Q: What does DFT (r2SCAN) give for La2Pd4InSn3 (P-4m2)?
A: The energy above the hull (EAH) is 0.0 meV atom⁻¹, the cohesion energy is 4.50 eV atom⁻¹, the electronic density of states at the Fermi level N(EF) is 0.57 per eV per atom, the bare electronic specific heat coefficient γ is 13.4 mJ/(mol K²), the crystallographic density Dx is 8.58 g cm⁻³ and the heat of formation with spin-orbit effects included is -0.855 eV atom⁻¹.

Q: What does r²SCAN+rVV10 give for monoclinic TlAu₂Ba₆I₃ (C2/m)?
A: The energy above the hull (EAH) is 30 meV atom⁻¹, the cohesion energy is 3.45 eV atom⁻¹, the electronic density of states at the Fermi level N(EF) is 0.45 per eV per atom, the bare electronic specific heat coefficient γ is 12.6 mJ/(mol K²), the crystallographic density Dx is 5.94 g cm⁻³ and the heat of formation with spin-orbit effects included is -1.152 eV atom⁻¹.

Task: estimate the DFT (r2SCAN) result for tetragonal Rh₉Ni₂Fe (P4/mmm).
Answer: energy above the hull (EAH) 29 meV atom⁻¹, cohesion energy 5.26 eV atom⁻¹, electronic density of states at the Fermi level N(EF) 0.94 per eV per atom, bare electronic specific heat coefficient γ 26.5 mJ/(mol K²) and crystallographic density Dx 11.47 g cm⁻³

Q: What does DFT (r2SCAN) give for Ta2Fe3Ir (P63/mmc)?
A: The energy above the hull (EAH) is 51 meV atom⁻¹, the cohesion energy is 6.41 eV atom⁻¹, the electronic density of states at the Fermi level N(EF) is 0.82 per eV per atom, the bare electronic specific heat coefficient γ is 11.58 mJ/(mol K²), the crystallographic density Dx is 14.16 g cm⁻³ and the heat of formation with spin-orbit effects included is -0.252 eV atom⁻¹.

Task: estimate the DFT (r2SCAN) result for monoclinic Al₂ZnSr₈ (C2/m).
Answer: energy above the hull (EAH) 35 meV atom⁻¹, cohesion energy 2.19 eV atom⁻¹, electronic density of states at the Fermi level N(EF) 0.52 per eV per atom, bare electronic specific heat coefficient γ 13.4 mJ/(mol K²) and crystallographic density Dx 3.10 g cm⁻³

Q: What does DFT (r2SCAN) give for tetragonal Al₃MgCa (I4̄m2)?
A: The energy above the hull (EAH) is 23 meV atom⁻¹, the cohesion energy is 3.12 eV atom⁻¹, the electronic density of states at the Fermi level N(EF) is 0.23 per eV per atom, the bare electronic specific heat coefficient γ is 2.70 mJ/(mol K²) and the crystallographic density Dx is 2.17 g cm⁻³.

Q: What does DFT (r2SCAN) give for cubic AlIrTi₂ (F4̄3m)?
A: The energy above the hull (EAH) is 62 meV atom⁻¹, the cohesion energy is 5.80 eV atom⁻¹, the electronic density of states at the Fermi level N(EF) is 0.55 per eV per atom, the bare electronic specific heat coefficient γ is 5.16 mJ/(mol K²), the crystallographic density Dx is 8.68 g cm⁻³ and the heat of formation with spin-orbit effects included is -0.776 eV atom⁻¹.

Q: What does DFT (r2SCAN) give for monoclinic CuIr₂La₂ (C2/c)?
A: The energy above the hull (EAH) is 46 meV atom⁻¹, the cohesion energy is 5.80 eV atom⁻¹, the electronic density of states at the Fermi level N(EF) is 0.57 per eV per atom, the bare electronic specific heat coefficient γ is 6.70 mJ/(mol K²), the crystallographic density Dx is 11.19 g cm⁻³ and the heat of formation with spin-orbit effects included is -0.588 eV atom⁻¹.

Task: estimate the DFT (r2SCAN) result for rhombohedral InCo₄Ti₃ (R3̄m).
Answer: energy above the hull (EAH) 0.0 meV atom⁻¹, cohesion energy 4.78 eV atom⁻¹, electronic density of states at the Fermi level N(EF) 0.29 per eV per atom, bare electronic specific heat coefficient γ 5.52 mJ/(mol K²) and crystallographic density Dx 7.53 g cm⁻³

Task: estimate the DFT (r2SCAN) result for tetragonal Sn₃InPt₄Y₂ (P4̄m2).
Answer: energy above the hull (EAH) 119 meV atom⁻¹, cohesion energy 5.16 eV atom⁻¹, electronic density of states at the Fermi level N(EF) 0.48 per eV per atom, bare electronic specific heat coefficient γ 11.3 mJ/(mol K²), crystallographic density Dx 10.94 g cm⁻³ and heat of formation with spin-orbit effects included -0.817 eV atom⁻¹

Task: estimate the DFT (r2SCAN) result for orthorhombic Sr₂P₃ (Pnna).
Answer: energy above the hull (EAH) 132 meV atom⁻¹, cohesion energy 3.71 eV atom⁻¹, electronic density of states at the Fermi level N(EF) 0.30 per eV per atom, bare electronic specific heat coefficient γ 3.50 mJ/(mol K²) and crystallographic density Dx 3.62 g cm⁻³

Q: What does DFT (r2SCAN) give for Ni2Pd6Au3 (P-1)?
A: The energy above the hull (EAH) is 53 meV atom⁻¹, the cohesion energy is 4.03 eV atom⁻¹, the electronic density of states at the Fermi level N(EF) is 0.59 per eV per atom, the bare electronic specific heat coefficient γ is 15.4 mJ/(mol K²), the crystallographic density Dx is 13.5 g cm⁻³ and the heat of formation with spin-orbit effects included is -0.022 eV atom⁻¹.

Q: What does DFT (r2SCAN) give for hexagonal Pd₆LaP₄ (P6̄m2)?
A: The energy above the hull (EAH) is 125 meV atom⁻¹, the cohesion energy is 4.49 eV atom⁻¹, the electronic density of states at the Fermi level N(EF) is 0.41 per eV per atom, the bare electronic specific heat coefficient γ is 10.7 mJ/(mol K²) and the crystallographic density Dx is 8.56 g cm⁻³.

Task: estimate the DFT (r2SCAN) result for tetragonal Rh₂HfSc (P4/mmm).
Answer: energy above the hull (EAH) 20 meV atom⁻¹, cohesion energy 6.31 eV atom⁻¹, electronic density of states at the Fermi level N(EF) 0.75 per eV per atom, bare electronic specific heat coefficient γ 7.08 mJ/(mol K²), crystallographic density Dx 10.49 g cm⁻³ and heat of formation with spin-orbit effects included -0.993 eV atom⁻¹

Task: estimate the DFT (r2SCAN) result for Sr2Mg3ZnSn4 (P-4m2).
Answer: energy above the hull (EAH) 56 meV atom⁻¹, cohesion energy 2.76 eV atom⁻¹, electronic density of states at the Fermi level N(EF) 0.18 per eV per atom, bare electronic specific heat coefficient γ 4.2 mJ/(mol K²), crystallographic density Dx 4.84 g cm⁻³ and heat of formation with spin-orbit effects included -0.437 eV atom⁻¹

Task: estimate the DFT (r2SCAN) result for orthorhombic Ga₄Ca₃Ge₄ (Immm).
Answer: energy above the hull (EAH) 134 meV atom⁻¹, cohesion energy 3.40 eV atom⁻¹, electronic density of states at the Fermi level N(EF) 0.29 per eV per atom, bare electronic specific heat coefficient γ 7.5 mJ/(mol K²) and crystallographic density Dx 4.87 g cm⁻³